DFT results

NbPtB (Cmcm) / r²SCAN / interband ε2 (3 eV): 20 / interband ε2 (5 eV): 10
Nb2Ru3Ga (Cmmm) / r²SCAN / interband ε2 (0.5 eV): 46 / interband ε2 (0.75 eV): 30 / interband ε2 (1 eV): 24 / interband ε2 (1.25 eV): 24 / interband ε2 (1.5 eV): 26 / interband ε2 (2 eV): 26
Au$_4$SrGe$_3$ (P4/mmm, #123) / r²SCAN / interband ε2 (0.5 eV): 49 / interband ε2 (0.75 eV): 31 / interband ε2 (1 eV): 23 / interband ε2 (1.25 eV): 22 / interband ε2 (1.5 eV): 20 / interband ε2 (2 eV): 16
AlCoLa (P2$_1$/c, #14) / r²SCAN / interband ε2 (3 eV): 17 / interband ε2 (5 eV): 7.7
In6SnBi2 (Amm2) / r2SCAN+rVV10 / interband ε2 (0.5 eV): 143 / interband ε2 (0.75 eV): 105 / interband ε2 (1 eV): 73 / interband ε2 (1.25 eV): 60 / interband ε2 (1.5 eV): 50 / interband ε2 (2 eV): 31
Ba2RhIrZn6 (R-3m) / r²SCAN / interband ε2 (3 eV): 9.0 / interband ε2 (5 eV): 6.2
PtY$_4$SeS$_2$ (P2/m, #10) / r²SCAN / interband ε2 (0.5 eV): 45 / interband ε2 (0.75 eV): 32 / interband ε2 (1 eV): 20 / interband ε2 (1.25 eV): 12 / interband ε2 (1.5 eV): 7.6 / interband ε2 (2 eV): 6.4
W$_4$V$_2$Ta$_3$ (P$\bar{3}$m1, #164) / r²SCAN / interband ε2 (0.5 eV): 85 / interband ε2 (0.75 eV): 39 / interband ε2 (1 eV): 25 / interband ε2 (1.25 eV): 21 / interband ε2 (1.5 eV): 23 / interband ε2 (2 eV): 24
PdLaCa$_2$Ba (P4/mmm, #123) / r²SCAN / interband ε2 (0.5 eV): 51 / interband ε2 (0.75 eV): 35 / interband ε2 (1 eV): 26 / interband ε2 (1.25 eV): 20 / interband ε2 (1.5 eV): 16 / interband ε2 (2 eV): 13
PtPdNb (Cmcm, #63) / r²SCAN / interband ε2 (3 eV): 24 / interband ε2 (5 eV): 11
In$_6$NiY (P4/mmm, #123) / r²SCAN / interband ε2 (0.5 eV): 72 / interband ε2 (0.75 eV): 57 / interband ε2 (1 eV): 47 / interband ε2 (1.25 eV): 33 / interband ε2 (1.5 eV): 31 / interband ε2 (2 eV): 34
PdSn (Pnma) / r²SCAN / interband ε2 (0.5 eV): 40 / interband ε2 (0.75 eV): 34 / interband ε2 (1 eV): 32 / interband ε2 (1.25 eV): 26 / interband ε2 (1.5 eV): 27 / interband ε2 (2 eV): 24
Ag$_2$LaCa (Fm$\bar{3}$m, #225) / r²SCAN / interband ε2 (3 eV): 6.2 / interband ε2 (5 eV): 7.1
Hf$_6$CO (P$\bar{3}$1c, #163) / r²SCAN / interband ε2 (3 eV): 12 / interband ε2 (5 eV): 7.7
Rh$_4$RuHf$_5$ (P4/mmm, #123) / r²SCAN / interband ε2 (0.5 eV): 60 / interband ε2 (0.75 eV): 29 / interband ε2 (1 eV): 13 / interband ε2 (1.25 eV): 12 / interband ε2 (1.5 eV): 13 / interband ε2 (2 eV): 8.2
Zn$_4$Ag$_2$Cu (C2/m, #12) / r²SCAN / interband ε2 (3 eV): 8.4 / interband ε2 (5 eV): 3.2